Calculated properties

Compound, Space group, Theory, Result
Ga₂BAlN₃As, No. 6, SevenNet-l3i5 (machine-learned potential), conventional cell volume 96.80 Å³; number of atoms in the cell 8
AuInSn, C2/m, GGA-PBEsol, cell volume V (Z = 4) 289.5 Å³; volume per atom 24.13 Å³